Simulation summary

Task: estimate the PET-MAD-S 1.6 (machine-learned potential) result for Pt2Al3 (P-3m1).
Answer: unit cell volume (5 atoms) 80.06 Å³ and volume per atom 16.01 Å³

Q: What does r²SCAN+D3(BJ) give for Pd2Te2SeS (P3m1, trigonal)?
A: The unit cell volume is 126.3 Å³ and the number of atoms in the cell is 6.

Task: estimate the r²SCAN result for Hf2N2Se (P63/mmc).
Answer: unit cell volume (Z = 2) 148.1 Å³ and volume per atom 14.81 Å³

Q: What does r²SCAN+rVV10 give for Na4CaP2 (R-3m, rhombohedral)?
A: The unit cell volume (hexagonal axes, Z = 3) is 466.0 Å³.

Q: What does HSE06 give for HfTa2SiB2O12 (I4_1md, tetragonal)?
A: The unit cell volume is 683.3 Å³ and the number of formula units Z is 4.

Task: estimate the rev-vdW-DF2 result for TiMo2NbTe7Se (Pm, monoclinic).
Answer: unit cell volume (12 atoms) 303.7 Å³ and volume per atom 25.31 Å³

Q: What does r²SCAN give for In2(TeO3)3 (Pnma, orthorhombic)?
A: The unit cell volume (56 atoms) is 819.3 Å³.

Task: estimate the r²SCAN+U result for LuCu6Ta7O22 (P-1, triclinic).
Answer: unit cell volume 430.9 Å³ and number of atoms in the cell 36

Q: What does r²SCAN give for Ra7BaPt (Immm, orthorhombic)?
A: The unit cell volume (Z = 4) is 2356 Å³ and the volume per atom is 65.45 Å³.

Q: What does PET-MAD-S 1.6+D3(BJ) (machine-learned potential) give for AlVC2 (R3m, rhombohedral)?
A: The unit cell volume (hexagonal axes) is 139.7 Å³ and the number of formula units Z is 3.

Task: estimate the MS1 result for Ge (I4/mmm).
Answer: unit cell volume 191.5 Å³, number of atoms in the cell 8 and volume per atom 23.94 Å³

Task: estimate the r²SCAN result for Cu3Mn3S8 (R-3m).
Answer: unit cell volume (hexagonal axes, 42 atoms) 708.5 Å³

Q: What does LDA give for hafnium zirconate (I-42m, tetragonal)?
A: The unit cell volume is 512.3 Å³, the number of atoms in the cell is 48 and the volume per atom is 10.67 Å³.

Q: What does r²SCAN give for Au2InGaSe4 (I-42m, tetragonal)?
A: The unit cell volume is 417.3 Å³ and the number of formula units Z is 2.

Q: What does PET-MAD-S 1.6 (machine-learned potential) give for Sr3In2Sn2 (Immm)?
A: The unit cell volume is 475.4 Å³ and the number of formula units Z is 2.

Q: What does PBEsol give for CoPtGeSi (Pmn2_1, orthorhombic)?
A: The unit cell volume is 110.6 Å³ and the number of formula units Z is 2.

Task: estimate the r²SCAN-L result for CdAlAsSe (R3m, rhombohedral).
Answer: unit cell volume (hexagonal axes, Z = 3) 306.3 Å³

Q: What does PBEsol give for Pb5S2Te3 (I4/mmm, tetragonal)?
A: The unit cell volume is 610.5 Å³, the number of atoms in the cell is 20 and the volume per atom is 30.53 Å³.

Q: What does r²SCAN+U give for AgMnF4 (P2_1/c, monoclinic)?
A: The unit cell volume (Z = 2) is 156.2 Å³.

Q: What does EAM (force field) give for CoPtCu (P3m1, trigonal)?
A: The unit cell volume is 37.27 Å³ and the number of atoms in the cell is 3.

Task: estimate the r²SCAN result for FeIr3Zn2 (Cmmm, orthorhombic).
Answer: unit cell volume 323.5 Å³ and number of atoms in the cell 24

Q: What does r²SCAN give for La2GeI2 (P-3m1, trigonal)?
A: The unit cell volume (Z = 1) is 196.6 Å³ and the volume per atom is 39.32 Å³.

Q: What does HSE06 give for TiIrCoIn (F-43m, cubic)?
A: The unit cell volume is 243.9 Å³ and the number of atoms in the cell is 16.

Q: What does N12 give for Ir3ZnGa2 (P4/mmm, tetragonal)?
A: The unit cell volume is 82.03 Å³ and the number of atoms in the cell is 6.